First-principles data

amorphous germanium-arsenic-selenium-sulfur (20 at.% Ge, 19 at.% As, 37 at.% Se and 24 at.% S) by r2SCAN+rVV10 (remark: a learned potential made the glass; its conductivities tend to be high) => Cahill-Pohl minimum thermal conductivity at 300 K 0.30 W/(m K), Cahill-Pohl minimum thermal conductivity at high temperature 0.30 W/(m K), longitudinal speed of sound 2.45 km/s, transverse speed of sound 1.36 km/s
amorphous Si93Ca7 oxynitride with 18% N by r2SCAN+rVV10 (remark: a learned potential made the glass) => Cahill-Pohl minimum thermal conductivity at 300 K 1.2 W/(m K), Cahill-Pohl minimum thermal conductivity at high temperature 1.4 W/(m K), longitudinal speed of sound 6.64 km/s, transverse speed of sound 3.89 km/s